Calculated properties

At the r2SCAN+U level, the (010) surface of BaCo4InO7 (P1) (ending in Co over O and Co2O3, from the bulk band edges) shows a surface electron affinity of 4.41 eV.

At the HSE06 hybrid DFT level, a SrGe2B2O8(101) slab (Pnma, No. 62) (2 O termination above Sr, from the bulk band edges) shows a surface electron affinity of 2.01 eV.

According to HSE06 hybrid DFT, an alpha-quartz-type boron arsenate(10-12) slab (O termination above O and BAsO4, from the bulk band edges) has a surface electron affinity of 4.74 eV.

At the r2SCAN meta-GGA level, a BiRhS(210) slab (P2_13, No. 198) (Rh termination above Bi2S2, from the bulk band edges) shows a surface electron affinity of 4.24 eV.

According to HSE06 hybrid DFT, a triclinic tungstia(010) slab (2 O termination above W2O4, from the bulk band edges) has a surface electron affinity of 5.88 eV. Experimentally, WO3 (P21/c) has a surface electron affinity of 6.4 eV.

According to r2SCAN+rVV10, an ordered GeSe0.5S0.5(012) slab (Pmc2_1, No. 26) (S termination above Se and Ge, from the bulk band edges) has a surface electron affinity of 4.27 eV.

At the HSE06 hybrid DFT level, the (010) surface of C5H10N7NaO2 (P-1) (ending in H (out of CH) over CN, H, half a plane of N, C, CH, H, N, H, C, C (out of CH) and H, from the bulk band edges) shows a surface electron affinity of 0.83 eV.

According to DFT-LDA, a Ga2Al2NP3(010) slab (Cm, No. 8) (7.3 Å thick film) has a surface electron affinity of 4.13 eV.

At the HSE06 hybrid DFT level, the (110) surface of Ag2ZnSnS4 (I-42m) (ending in half a plane of Ag2S2 over ZnSnS2, from the bulk band edges) shows a surface electron affinity of 5.27 eV.

According to HSE06+D3, a sheet of SiSe2 (P-4m2) (2 layers) has a surface electron affinity of 3.41 eV.

At the HSE06 hybrid DFT level, a chalcopyrite silver thioaluminate(102) slab (S termination above Ag2Al2S2, from the bulk band edges) shows a surface electron affinity of 3.77 eV.

At the HSE06 hybrid DFT level, a (10-10)-oriented surface of YSeF (yttrium selenide fluoride) (P6_3/mmc, No. 194) (10.5 Å thick film) shows a surface electron affinity of 3.93 eV.

At the MS-PBEl level, a (0001)-oriented surface of Rb2HfCl6 (rubidium hexachlorohafnate) (R-3, No. 148) (11.6 Å thick film) shows a surface electron affinity of 2.46 eV.

According to r2SCAN meta-GGA, a BiGa2S4(110) slab (P4/nnc, No. 126) (a half-occupied layer of Bi termination above S, from the bulk band edges) has a surface electron affinity of 2.77 eV.

According to HISS, the neutral chlorine vacancy in a sheet of TeAsCl (36-atom simulation cell) (remark: doubtful) has an electron affinity of 5.43 eV.

According to DFT (PBEsol), a (11-20)-oriented surface of Lu2O2Se (lutetium oxyselenide) (P6_3/mmc, No. 194) (5.6 Å thick film) has a surface electron affinity of 3.02 eV.

At the HSE06 hybrid DFT level, a FePSe(100) slab (P2_1/c, No. 14) (Se termination above Fe, from the bulk band edges) shows a surface electron affinity of 5.08 eV.

At the SCAN+rVV10 level, an ordered PbS0.8Se0.2(100) slab (I4/m, No. 87) (9.4 Å thick film) shows a surface electron affinity of 3.49 eV.

At the HSE06 hybrid DFT level, a Ge7Si25(02-3) slab (P1, No. 1) (Ge5Si11 termination above Ge2Si14, from the bulk band edges) shows a surface electron affinity of 4.09 eV.

According to r2SCAN meta-GGA, a brookite titanium(IV) oxide(001) slab (Pbca, No. 61) (O termination above O and Ti, from the bulk band edges) has a surface electron affinity of 4.84 eV. Experimentally, TiO2 (phase not stated) has a surface electron affinity of 4.1 eV.

According to HSE06 hybrid DFT, a ZnV3O8(1-10) slab (P1, No. 1) (O termination above O and Zn, from the bulk band edges) has a surface electron affinity of 5.05 eV.

At the HSE06 hybrid DFT level, an ordered GeSe0.25S0.75(001) slab (Pm, No. 6) (S termination above Ge, Ge, S and S, from the bulk band edges) shows a surface electron affinity of 4.13 eV.

According to HSE06+D3(BJ), a sheet of WSSe (Pmma) (2 layers) has a surface electron affinity of 3.69 eV.

According to HSE06 hybrid DFT, the (101) surface of Ba2Si (Pnma) (ending in Ba over Si, from the bulk band edges) has a surface electron affinity of 1.99 eV.